Computed values

According to r²SCAN, MgZn2-type ZrRe$_2$ has a Fermi-level density of states g(E$_F$) in the presence of SOC of 0.79 per eV per atom.